{"formula": "Ti2RuIr", "sg": "Fm-3m", "xc": "r²SCAN", "DOS(EF) [per eV per atom]": 0.95}
{"formula": "Al2InTi9", "sg": "P4/mmm, #123", "xc": "r²SCAN", "DOS(EF) [per eV per atom]": 0.91}
{"formula": "LaCa3", "sg": "P4/nmm, #129", "xc": "r²SCAN", "DOS(EF) [per eV per atom]": 1.06}
{"formula": "CsK2RuCl8", "sg": "P2/m", "xc": "r2SCAN+rVV10", "DOS(EF) [per eV per atom]": 0.16}